First-principles data

As measured, Gd2O3 (Ia-3) has a surface electron affinity of 2.5 eV. When the (11-20) facet of hexagonal gadolinium(III) oxide (P-3m1, No. 164) (t_film = 5.6 Å) is calculated with HSE06 hybrid DFT, the surface electron affinity is 1.33 eV.
When the (112) facet of tetragonal ordered Hf0.25Zr0.75O2 (I-42m, No. 121) (2 O termination above 2 O and HfZr3, from the bulk band edges) is calculated with HSE06 hybrid DFT, the surface electron affinity is 2.39 eV.
When the (010) facet of orthorhombic BiMg2O2(PO4) (Cmcm, No. 63) (2 O termination above P, from the bulk band edges) is calculated with HSE06 hybrid DFT, the surface electron affinity is 3.98 eV.
We ran HSE06 hybrid DFT on the (110) facet of monoclinic Ca3CuIrO6 (C2/c, No. 15) (CaO termination above O, from the bulk band edges) and found that its surface electron affinity is 3.01 eV.
We ran r2SCAN+rVV10 on the (10-10) facet of rhombohedral LiTl2TiCl6 (R-3, No. 148) (t_film = 6.0 Å) and found that its surface electron affinity is 4.14 eV.
When the (01-11) facet of trigonal CaZn2N2 (P-3m1, No. 164) (N termination above CaZn2, from the bulk band edges) is calculated with HSE06 hybrid DFT, the surface electron affinity is 1.38 eV.
When the (110) facet of monoclinic ZrPN3 (C2/c, No. 15) (N termination above Zr, from the bulk band edges) is calculated with r2SCAN meta-GGA, the surface electron affinity is 3.55 eV.
When the (101) facet of tetragonal Cu2BeSiS4 (I-42m, No. 121) (half a layer of Be termination above S, from the bulk band edges) is calculated with HSE06 hybrid DFT, the surface electron affinity is 3.66 eV.